Within r2SCAN+U, RbBaMnO<sub>4</sub> [Pnma] is found to have an n-type DOS effective mass of 5.2 m_0, a 300 K effective density of conduction-band states N<sub>C</sub> of 3e+20 cm^-3, an energy separation to the next conduction band of the same spin of 0.00 eV, a ΔE from CBM to opposite-spin CBM of 0.81 eV, an effective mass of a hole (m*<sub>h</sub>) of 4.7 m_0 and an effective hole mass for density of states calculations of 3.4 m_0.
Within r2SCAN+rVV10, Ag<sub>3</sub>ZrBr<sub>7</sub> [Cm] is found to have an n-type DOS effective mass of 2.4 m_0, a 300 K effective density of conduction-band states N<sub>C</sub> of 9.2e+19 cm^-3, an energy separation to the next conduction band of 0.10 eV, an effective mass of a hole (m*<sub>h</sub>) of 1.6 m_0, an effective hole mass for density of states calculations of 1.7 m_0 and an effective density of states for holes at T = 300 K of 5.6e+19 cm^-3.
Within r2SCAN+rVV10, PuHCl<sub>6</sub> [C2/c] is found to have an n-type DOS effective mass of 21 m_0, a 300 K effective density of conduction-band states N<sub>C</sub> of 2.5e+21 cm^-3, an energy separation to the next conduction band of the same spin of 0.00 eV, a ΔE from CBM to opposite-spin CBM of 0.70 eV, an effective mass of a hole (m*<sub>h</sub>) of 10 m_0 and an effective hole mass for density of states calculations of 8.2 m_0.
ordered Rb0.5K2.5As [P3m1] was studied in r2SCAN+rVV10, where its n-type DOS effective mass equals 0.16 m_0, its 300 K effective density of conduction-band states N<sub>C</sub> equals 1.6e+18 cm^-3, its energy separation to the next conduction band equals 2.34 eV, its effective mass of a hole (m*<sub>h</sub>) equals 4.2 m_0, its effective hole mass for density of states calculations equals 11 m_0 and its effective density of states for holes at T = 300 K equals 9.5e+20 cm^-3.
CsYBe<sub>2</sub>Cl<sub>8</sub> [R-3] was studied in r2SCAN+rVV10, where its n-type DOS effective mass equals 9.3 m_0, its 300 K effective density of conduction-band states N<sub>C</sub> equals 7.2e+20 cm^-3, its energy separation to the next conduction band equals 0.00 eV, its effective mass of a hole (m*<sub>h</sub>) equals 8.3 m_0, its effective hole mass for density of states calculations equals 14 m_0 and its effective density of states for holes at T = 300 K equals 1.3e+21 cm^-3.
Within r2SCAN meta-GGA, tetragonal TiSnO<sub>3</sub> is found to have an n-type DOS effective mass of 3.7 m_0, a 300 K effective density of conduction-band states N<sub>C</sub> of 1.8e+20 cm^-3, an energy separation to the next conduction band of 0.91 eV, an effective mass of a hole (m*<sub>h</sub>) of 0.56 m_0, an effective hole mass for density of states calculations of 1.0 m_0 and an effective density of states for holes at T = 300 K of 2.6e+19 cm^-3.
KErSe<sub>2</sub> [R-3m] was studied in r2SCAN+rVV10, where its n-type DOS effective mass equals 1.3 m_0, its 300 K effective density of conduction-band states N<sub>C</sub> equals 3.9e+19 cm^-3, its energy separation to the next conduction band equals 2.39 eV, its effective mass of a hole (m*<sub>h</sub>) equals 0.68 m_0, its effective hole mass for density of states calculations equals 1.3 m_0 and its effective density of states for holes at T = 300 K equals 3.9e+19 cm^-3.
Na<sub>4</sub>Dy<sub>3</sub>ScTe<sub>8</sub> [R-3m] was studied in r2SCAN+rVV10, where its n-type DOS effective mass equals 1.1 m_0, its 300 K effective density of conduction-band states N<sub>C</sub> equals 3e+19 cm^-3, its energy separation to the next conduction band equals 0.00 eV, its effective mass of a hole (m*<sub>h</sub>) equals 0.48 m_0, its effective hole mass for density of states calculations equals 1.0 m_0 and its effective density of states for holes at T = 300 K equals 2.6e+19 cm^-3.
Li3MnO2F2 [Cmmm] was studied in r2SCAN+U, where its n-type DOS effective mass equals 13 m_0, its 300 K effective density of conduction-band states N<sub>C</sub> equals 1.2e+21 cm^-3, its energy separation to the next conduction band of the same spin equals 1.41 eV, its effective mass of a hole (m*<sub>h</sub>) equals 6.0 m_0, its effective hole mass for density of states calculations equals 11 m_0 and its effective density of states for holes at T = 300 K equals 9e+20 cm^-3.
Within r2SCAN+U, KGeWO<sub>5</sub> [C2/c] is found to have an n-type DOS effective mass of 2.7 m_0, a 300 K effective density of conduction-band states N<sub>C</sub> of 1.1e+20 cm^-3, an energy separation to the next conduction band of the same spin of 0.06 eV, an effective mass of a hole (m*<sub>h</sub>) of 6.2 m_0, an effective hole mass for density of states calculations of 8.2 m_0 and an effective density of states for holes at T = 300 K of 5.9e+20 cm^-3.
KNa<sub>2</sub>AuS<sub>2</sub> [Pnnm] was studied in r2SCAN+rVV10, where its n-type DOS effective mass equals 1.9 m_0, its 300 K effective density of conduction-band states N<sub>C</sub> equals 6.5e+19 cm^-3, its energy separation to the next conduction band equals 0.00 eV, its effective mass of a hole (m*<sub>h</sub>) equals 1.6 m_0, its effective hole mass for density of states calculations equals 4.2 m_0 and its effective density of states for holes at T = 300 K equals 2.1e+20 cm^-3.
CoAl<sub>2</sub>O<sub>4</sub> [P3m1] was studied in r2SCAN+U, where its n-type DOS effective mass equals 12 m_0, its 300 K effective density of conduction-band states N<sub>C</sub> equals 9.9e+20 cm^-3, its energy separation to the next conduction band of the same spin equals 0.13 eV, its ΔE from CBM to opposite-spin CBM equals 0.07 eV, its effective mass of a hole (m*<sub>h</sub>) equals 9.4 m_0 and its effective hole mass for density of states calculations equals 6.7 m_0.
MgCdSe<sub>2</sub> [Cm] was studied in r2SCAN+rVV10, where its n-type DOS effective mass equals 0.17 m_0, its 300 K effective density of conduction-band states N<sub>C</sub> equals 1.8e+18 cm^-3, its energy separation to the next conduction band equals 1.10 eV, its effective mass of a hole (m*<sub>h</sub>) equals 1.3 m_0, its effective hole mass for density of states calculations equals 2.0 m_0 and its effective density of states for holes at T = 300 K equals 7.1e+19 cm^-3.
Within r2SCAN+rVV10, LiBaScTe3 [Cmcm] is found to have an n-type DOS effective mass of 0.58 m_0, a 300 K effective density of conduction-band states N<sub>C</sub> of 1.1e+19 cm^-3, an energy separation to the next conduction band of 0.28 eV, an effective mass of a hole (m*<sub>h</sub>) of 0.42 m_0, an effective hole mass for density of states calculations of 0.53 m_0 and an effective density of states for holes at T = 300 K of 9.6e+18 cm^-3.
C<sub>18</sub>H<sub>17</sub>NO [P-1] was studied in r2SCAN+rVV10, where its n-type DOS effective mass equals 4.4 m_0, its 300 K effective density of conduction-band states N<sub>C</sub> equals 2.3e+20 cm^-3, its energy separation to the next conduction band equals 0.14 eV, its effective mass of a hole (m*<sub>h</sub>) equals 9.9 m_0, its effective hole mass for density of states calculations equals 9.0 m_0 and its effective density of states for holes at T = 300 K equals 6.8e+20 cm^-3.
Ba<sub>2</sub>Cu<sub>2</sub>FeF<sub>11</sub> [P3<sub>2</sub>] was studied in r2SCAN+U, where its n-type DOS effective mass equals 29 m_0, its 300 K effective density of conduction-band states N<sub>C</sub> equals 4e+21 cm^-3, its energy separation to the next conduction band of the same spin equals 0.00 eV, its effective hole mass for density of states calculations equals 22 m_0, its effective density of states for holes at T = 300 K equals 2.6e+21 cm^-3 and its splitting between the top valence band and the next same-spin band equals 0.00 eV.
Within r2SCAN+rVV10, Na3Ce2TiSe6 [C2/m] is found to have an n-type DOS effective mass of 1.5 m_0, a 300 K effective density of conduction-band states N<sub>C</sub> of 4.7e+19 cm^-3, an energy separation to the next conduction band of the same spin of 0.08 eV, a ΔE from CBM to opposite-spin CBM of 0.44 eV, an effective mass of a hole (m*<sub>h</sub>) of 50 m_0 and an effective hole mass for density of states calculations of 14 m_0.
Cd3O2Cl2 [P21/c] was studied in r2SCAN meta-GGA, where its n-type DOS effective mass equals 0.25 m_0, its 300 K effective density of conduction-band states N<sub>C</sub> equals 3.1e+18 cm^-3, its energy separation to the next conduction band equals 2.98 eV, its effective mass of a hole (m*<sub>h</sub>) equals 1.7 m_0, its effective hole mass for density of states calculations equals 2.9 m_0 and its effective density of states for holes at T = 300 K equals 1.2e+20 cm^-3.
NaSr2LaSe4 [P2/m] was studied in r2SCAN+rVV10, where its n-type DOS effective mass equals 0.72 m_0, its 300 K effective density of conduction-band states N<sub>C</sub> equals 1.5e+19 cm^-3, its energy separation to the next conduction band equals 1.37 eV, its effective mass of a hole (m*<sub>h</sub>) equals 1.3 m_0, its effective hole mass for density of states calculations equals 2.2 m_0 and its effective density of states for holes at T = 300 K equals 8.2e+19 cm^-3.
FrNaS [P4/nmm] was studied in r2SCAN+rVV10, where its n-type DOS effective mass equals 0.25 m_0, its 300 K effective density of conduction-band states N<sub>C</sub> equals 3.1e+18 cm^-3, its energy separation to the next conduction band equals 0.27 eV, its effective mass of a hole (m*<sub>h</sub>) equals 2.2 m_0, its effective hole mass for density of states calculations equals 3.7 m_0 and its effective density of states for holes at T = 300 K equals 1.8e+20 cm^-3.
SrBi<sub>2</sub>Te<sub>4</sub> [R-3m] was studied in r2SCAN+rVV10, where its n-type DOS effective mass equals 0.24 m_0, its 300 K effective density of conduction-band states N<sub>C</sub> equals 3e+18 cm^-3, its energy separation to the next conduction band equals 0.30 eV, its effective mass of a hole (m*<sub>h</sub>) equals 0.67 m_0, its effective hole mass for density of states calculations equals 0.81 m_0 and its effective density of states for holes at T = 300 K equals 1.8e+19 cm^-3.
Within r2SCAN meta-GGA, Cu<sub>2</sub>MgIn<sub>2</sub>S<sub>5</sub> [Cm] is found to have an n-type DOS effective mass of 0.15 m_0, a 300 K effective density of conduction-band states N<sub>C</sub> of 1.4e+18 cm^-3, an energy separation to the next conduction band of 1.47 eV, an effective mass of a hole (m*<sub>h</sub>) of 0.84 m_0, an effective hole mass for density of states calculations of 2.1 m_0 and an effective density of states for holes at T = 300 K of 7.4e+19 cm^-3.
Within r2SCAN+rVV10, C<sub>13</sub>H<sub>14</sub>O<sub>3</sub>S [P-1] is found to have an n-type DOS effective mass of 8.7 m_0, a 300 K effective density of conduction-band states N<sub>C</sub> of 6.4e+20 cm^-3, an energy separation to the next conduction band of 0.00 eV, an effective mass of a hole (m*<sub>h</sub>) of 7.1 m_0, an effective hole mass for density of states calculations of 12 m_0 and an effective density of states for holes at T = 300 K of 9.9e+20 cm^-3.
Ba<sub>6</sub>As<sub>3</sub>Br<sub>2</sub>Cl [P-3m1] was studied in r2SCAN+rVV10, where its n-type DOS effective mass equals 1.1 m_0, its 300 K effective density of conduction-band states N<sub>C</sub> equals 2.9e+19 cm^-3, its energy separation to the next conduction band equals 0.15 eV, its effective mass of a hole (m*<sub>h</sub>) equals 3.3 m_0, its effective hole mass for density of states calculations equals 10 m_0 and its effective density of states for holes at T = 300 K equals 8.4e+20 cm^-3.
Within r2SCAN+rVV10, Y<sub>2</sub>OCl<sub>3</sub> [C2/m] is found to have an n-type DOS effective mass of 4.1 m_0, a 300 K effective density of conduction-band states N<sub>C</sub> of 2.1e+20 cm^-3, an energy separation to the next conduction band of 0.38 eV, an effective mass of a hole (m*<sub>h</sub>) of 23 m_0, an effective hole mass for density of states calculations of 20 m_0 and an effective density of states for holes at T = 300 K of 2.2e+21 cm^-3.
Rb<sub>2</sub>LiRhF<sub>6</sub> [Fm-3m] was studied in r2SCAN meta-GGA, where its n-type DOS effective mass equals 6.3 m_0, its 300 K effective density of conduction-band states N<sub>C</sub> equals 3.9e+20 cm^-3, its energy separation to the next conduction band equals 0.26 eV, its effective mass of a hole (m*<sub>h</sub>) equals 9.2 m_0, its effective hole mass for density of states calculations equals 28 m_0 and its effective density of states for holes at T = 300 K equals 3.8e+21 cm^-3.
Within r2SCAN meta-GGA, Na2HfSi2O7 [P-1] is found to have an n-type DOS effective mass of 0.51 m_0, a 300 K effective density of conduction-band states N<sub>C</sub> of 9e+18 cm^-3, an energy separation to the next conduction band of 0.92 eV, an effective mass of a hole (m*<sub>h</sub>) of 3.6 m_0, an effective hole mass for density of states calculations of 4.3 m_0 and an effective density of states for holes at T = 300 K of 2.2e+20 cm^-3.
LiYb(CN<sub>2</sub>)<sub>2</sub> [Pbcn] was studied in r2SCAN meta-GGA, where its n-type DOS effective mass equals 7.6 m_0, its 300 K effective density of conduction-band states N<sub>C</sub> equals 5.2e+20 cm^-3, its energy separation to the next conduction band of the same spin equals 0.00 eV, its ΔE from CBM to opposite-spin CBM equals 3.80 eV, its effective mass of a hole (m*<sub>h</sub>) equals 1.8 m_0 and its effective hole mass for density of states calculations equals 1.1 m_0.
Sr<sub>2</sub>BN<sub>2</sub>H [Pnma] was studied in r2SCAN meta-GGA, where its n-type DOS effective mass equals 2.8 m_0, its 300 K effective density of conduction-band states N<sub>C</sub> equals 1.2e+20 cm^-3, its energy separation to the next conduction band equals 0.00 eV, its effective mass of a hole (m*<sub>h</sub>) equals 1.5 m_0, its effective hole mass for density of states calculations equals 1.4 m_0 and its effective density of states for holes at T = 300 K equals 4.3e+19 cm^-3.
Within r2SCAN meta-GGA, Li<sub>4</sub>SrBr<sub>6</sub> [Cmcm] is found to have an n-type DOS effective mass of 1.4 m_0, a 300 K effective density of conduction-band states N<sub>C</sub> of 4e+19 cm^-3, an energy separation to the next conduction band of 0.00 eV, an effective mass of a hole (m*<sub>h</sub>) of 3.1 m_0, an effective hole mass for density of states calculations of 4.8 m_0 and an effective density of states for holes at T = 300 K of 2.6e+20 cm^-3.
Na2GaF5 [Cmcm] was studied in r2SCAN meta-GGA, where its n-type DOS effective mass equals 0.60 m_0, its 300 K effective density of conduction-band states N<sub>C</sub> equals 1.2e+19 cm^-3, its energy separation to the next conduction band equals 1.08 eV, its effective mass of a hole (m*<sub>h</sub>) equals 9.9 m_0, its effective hole mass for density of states calculations equals 14 m_0 and its effective density of states for holes at T = 300 K equals 1.3e+21 cm^-3.
Bi<sub>2</sub>SnS<sub>4</sub> [R-3m] was studied in r2SCAN+rVV10, where its n-type DOS effective mass equals 0.54 m_0, its 300 K effective density of conduction-band states N<sub>C</sub> equals 1e+19 cm^-3, its energy separation to the next conduction band equals 0.92 eV, its effective mass of a hole (m*<sub>h</sub>) equals 0.56 m_0, its effective hole mass for density of states calculations equals 1.9 m_0 and its effective density of states for holes at T = 300 K equals 6.5e+19 cm^-3.